Calculated properties

Compound & Space group & Functional & Result \\
\hline
trigonal Ir1 Ni2 Ru3 & P3m1 & vdW-DF & cell volume V 81.92 Å³; number of atoms in the cell 6 \\
LaNi2SnSi & I4mm & MACE-MPA-0 (machine-learned potential) & conventional cell volume (Z = 2) 188.0 Å³ \\
rhombohedral Co1 Cu2 Ni2 & R-3m & PBEsol & conventional cell volume (hexagonal axes) 160.9 Å³; number of atoms in the cell 15; volume per atom 10.73 Å³ \\
monoclinic Mo1 Nb2 S5 Se1 & Cm & rVV10 & conventional cell volume (18 atoms) 358.4 Å³ \\
kesterite copper zinc germanium selenide & - & PBEsol & volume of the unit cell (16 atoms) 342.2 Å³ \\
monoclinic germanium phosphide & C2/m & HSE06+D3(BJ) & unit cell volume (8 atoms) 164.8 Å³ \\
rhombohedral Hg3 Pb2 Se5 & R3m & PBEsol & cell volume V (hexagonal axes) 966.8 Å³; number of formula units Z 3; volume per atom 32.23 Å³ \\
orthorhombic Ni2 Y1 Zn3 & Cmmm & r2SCAN & unit cell volume 180.9 Å³; number of atoms in the cell 12 \\
hexagonal lutetium scandate & P63cm & r²SCAN0 & unit cell volume (30 atoms) 384.6 Å³ \\
CeCuOTe & P4/nmm & r2SCAN & unit cell volume 159.6 Å³; number of formula units Z 2; volume per atom 19.95 Å³ \\
CoFe & Pm-3m & LAK & volume of the unit cell 24.13 Å³; number of formula units Z 1; volume per atom 12.06 Å³ \\
BaSrMnSbO6 & F-43m & r2SCAN & unit cell volume (Z = 4) 514.7 Å³ \\